Computed values

At the r²SCAN level, ordered InAs0.25Sb0.75 (#25) (remark: without LO-TO splitting) shows a highest-frequency Γ mode without LO–TO splitting of 203 1/cm. According to HSE06, Ba2ScBiO6 (#148) (remark: doubtful; without LO-TO splitting) has a highest-frequency Γ mode without LO–TO splitting of 733 1/cm.